K2CuVS4 (space group Fddd, No. 70) / r²SCAN + SOC (remark: The undoped crystal's own electrons and holes change the coefficient by 10 μV/K or more up to 10¹⁸ per cm³ at 900 K, and the second set's often at heavier doping and lower temperature too. Those values hang on the gap, and on giving electrons and holes the same relaxation time. r2SCAN usually makes a gap too narrow. HSE06 gives these bands a gap of 2.29 eV) / thermopower S (undoped, a direction, 900 K) 466 uV/K / undoped b-axis Seebeck coefficient at 900 K -217 uV/K
MoTi3C4 (space group I4/mmm, No. 139) / GFN1-xTB (tight binding) / atomic volume 9.8 Å3/atom
hexagonal Na3Bi(10-10) slab (space group P63/mmc, No. 194), outermost layer half a plane of Na, subsurface Na2Bi / r²SCAN+rVV10 / calculated E_g,surf 0.28 eV
Pd3Se2 (space group Cmcm, No. 63) / r2SCAN / shear elastic modulus 30.7 GPa / E-modulus 85.2 GPa / Poisson's ratio 0.39 / density 9.20 g/cc / K 127 GPa / elastic anisotropy index Aᵁ 0.12
Pm-3m MgAg(100) on P-43m Cu3TaTe4(100) / r²SCAN+rVV10 with HSE06 band edges (remark: this method failed a lab check: a barrier's change between two metals on one substrate) / barrier height Φ_Bn 0.51 eV / barrier height Φ_Bp 1.13 eV
Sr2Pd3GaSi4 (space group P-4m2, No. 115) / r2SCAN / CIELAB lightness 77 / CIE 1976 a* coordinate 1 / b* value 2 / CIELAB chroma C* 2
AgIn6Ga2 (space group C2/m, No. 12) / r2SCAN / shortest Ag–Ga bond length 2.71 Å / shortest Ag–In bond length 2.88 Å / shortest In–Ga bond length 2.94 Å
La2CSe (space group R-3m, No. 166) / r2SCAN / CIELAB lightness 57 / CIE 1976 a* coordinate 7 / b* value -4 / CIELAB chroma C* 8
TaMn4Pt15 (space group P4/mmm, No. 123) / r2SCAN / atomic volume 15.1 Å3/atom
Mg4Te3S (space group Pmn21), (110) surface, ending in MgS over MgTe / r²SCAN+rVV10 / tensile surface stress τ averaged over in-plane directions 0.0 N/m
Mg4Zn2Ga5 (space group P2/m) / r2SCAN / reflection dip wavelength λ_dip 400 nm / dip reflectivity R_dip 76 %
CaPtCd2 (space group Pnma) / r2SCAN / principal EFG component V_zz at the Ca site 3.66 ×10²¹ V/m² / asymmetry parameter η of the Ca EFG tensor 0.88 / Ca quadrupolar coupling constant C_Q (absolute value) 3.62 MHz / highest ν_NQR(Ca) 0.711 MHz / principal EFG component V_zz at the Cd site 14.1 ×10²¹ V/m² / asymmetry parameter η of the Cd EFG tensor 0.67
RbReF8 (space group P4/nmm) / r2SCAN / Re quadrupolar coupling constant C_Q (absolute value) 1107 MHz / highest ν_NQR(Re) 332 MHz
CdZnTe2 (space group P3m1, No. 156) / r²SCAN+rVV10 / electron mass m* in the basal (ab) plane 0.11 m0 / electron effective mass m_e* along the c direction 0.13 m0
Sr2CaAgN (space group P4/mmm, No. 123) / r²SCAN+rVV10 / Ag 4d orbital occupancy per atom 9.9 / centre of gravity of the occupied Ag 4d states with respect to the Fermi energy -4.78 eV / N 2p orbital occupancy per atom 4.9 / centre of gravity of the occupied N 2p states with respect to the Fermi energy -1.79 eV
Hf3Fe8In (space group R3m) / r2SCAN / (ρλ)_max (worst transport axis) 21.1 ×10⁻¹⁶ Ω m² / charge-current spin polarization P_j 47 %
PbZn7(O2)8 (space group R-3) / r²SCANh / ΔH_f -0.80 eV/atom
RbBeTiTe3 (space group P21/m, No. 11) / r²SCAN+rVV10 / magnetic moment on the titanium atom 0.91 μ_B
NaIr2P2 (space group I4/mmm) / r2SCAN / atomic volume 18.3 Å3/atom
InAsS3 (space group Pnma, No. 62), substitutional nitrogen impurity at the sulfur site, Wyckoff site 4c, atomic coordinates 0.32, 0.25, 0.2 / HSE06 / transition level (1+/1-) above E_v 1.05 eV / transition level (1+/1-) below E_c 0.61 eV
amorphous In66Mg19Sn15 oxide / r2SCAN (remark: a learned potential made the glass) / DC dielectric constant 14.482
WNbSiN (space group Pmm2, No. 25) / r²SCAN+D3(BJ)-ATM / density of electronic states g(E) within roughly 0.2 eV on either side of the Fermi level 0.350 states/eV per atom / mean magnitude of the group velocity on the Fermi surface 5.154 10⁵ m/s / polarization-averaged intraband plasma energy 4.697 eV / mean ρ_0 × λ over crystal directions 14.72 10⁻¹⁶ Ω m²
YPd2Zn (space group P63/mmc, No. 194) / r2SCAN / reflection dip wavelength λ_dip 490 nm / dip reflectivity R_dip 40 %
C14H12F12I2N2 (space group P-1, No. 2), under 4 GPa pressure / r2SCAN (remark: doubtful) / average electron effective mass 6.65 m0